First-principles data

HSE06 run on Ti₂ZrSe₅Te (P3m1, No. 156) finished: calculated bandgap = 0.0 eV
r²SCAN run on Ba₅LaO₆(10-1) surface (C2/m, No. 12), terminated by O over Ba₅LaO₄ finished: change in distance of the outermost O atoms from the slab midplane on relaxation = -0.36 angstrom